Computed values

r2SCAN+rVV10 gives the NbSb2(001) [C2/m]/BaMoO4(101) [I41/a] interface, fit 2 (remark: this method failed a lab check: work of separation) a work of separation of 1.15 J m-2.
r²SCAN gives La3Ru7 (R-3m) a ΔHf of -0.05 eV/atom.
r2SCAN + SOC predicts that FeNi15Zn4 (P4/mmm) has a magnetic polarization J (spin only) of 0.57 T.
r²SCAN gives WRu2 (C2/m) a calculated SOC-corrected band gap of 0.00 eV.
r2SCAN+rVV10 gives KNaHgSe2 (P2/c) a Bader volume averaged over K sites of 23.6 Å³, a Bader volume averaged over Na sites of 9.8 Å³, a Bader volume averaged over Hg sites of 32.4 Å³ and a Bader volume averaged over Se sites of 44.1 Å³.
HSE predicts that Na4BaSi2Se6 (C2) has a calculated direct band gap of 3.61 eV and a calculated SOC-corrected band gap of 3.53 eV.
r²SCAN gives Gd2Mg2O5 (Cmcm) a volume per atom of 12.4 Å^3/atom.
r²SCAN gives Sc6Mn2Ag (Immm) a net magnetization of 0.19 T and a P(EF) of -8 %.
r2SCAN+rVV10 predicts that the NbC(100) [Fm-3m]/MgF2(100) [P42/mnm] interface has a smallest cross-interface atomic separation of 2.28 Å and an interface dipole Δ of -0.50 eV.
r²SCAN gives Y3RuAl3Sn2 (P-62m) (at the lattice parameters of Sc3RuAl3Sn2) a calculated band gap of 0.00 eV.
r²SCAN predicts that the (001) surface of orthorhombic ZnSb (Pbca) (ending in Zn over Sb) has an average surface stress (fxx + fyy)/2 (positive in tension) of -0.7 N/m.
Boltzmann equation in the hybrid HSE06, with Cu's mass set to 300 gives Y4CuTe3 (Cmmm) (temperature: 300, mass of: Cu, mass: 300.0) (remark: without scattering by electrons; metallic, and in good metals electrons carry most of the heat; the lattice part leaves out scattering by electrons, so may be too high) a κph,b (300 K, HSE06 BTE, modified mass for one atomic species) of 5.33 W/mK and a κ_lat,c (300 K, BTE, HSE06, mass substitution on one element) of 6.45 W/mK.